Crystal	Space group	Functional	Remark	Result
amorphous Fe57Ni27Ta16	-	DFT (r2SCAN)	a learned potential made the glass; some cells are partly ordered	harmonic heat capacity (500 K) 0.317 J/(g K); harmonic heat capacity (600 K) 0.319 J/(g K)
AgMo3O6(PO4)2	P21/m	r²SCAN+U	-	energy of formation -2.0 eV/atom